Computed values

InGa₃AlAs₅ [C2], C2 atomic arrangement with 40% mixed pairs
functional: PBEsol
V/N: 23.8 Å3/atom